Simulation summary

1. Cd4BeSe5 [I-4]: DFT-r2SCAN e-ph coupling parameter for 0.05 excess electrons per atom using the r²SCAN functional 0.283, ω_log (r2SCAN, electron doping of 0.05 e/atom) 10.3 meV, anisotropic Tc at a doping of 0.05 electrons per atom (r2SCAN) 0.0 K, Tc at 0.05 e/atom electron doping (r2SCAN) 0.0 K